Within Boltzmann equation in PET-OMat, on a structure that the potential relaxed and DFT didn't, Cs2BaCeO4 (No. 12) (temperature: 200) is found to have a proportion of lattice thermal conductivity due to interband phonon tunnelling at 200 K (Boltzmann transport, machine-learned interatomic potential) of 9 %, a four-phonon scattering fraction for heat-carrying phonons at 200 K (BTE, MLIP) of 9 % and a phonon mean free path at 50% cumulative lattice thermal conductivity at 200 K (BTE, machine-learning potential) of 11.9 nm.